Calculations on hexagonal Zr5Ge3 in P63/mcm, hexagonal with r2SCAN meta-GGA yield a critical temperature T_c (Coulomb pseudopotential μ* = 0.10) of 0.00 K and a critical temperature T_c (Coulomb pseudopotential μ* = 0.16) of 0.00 K.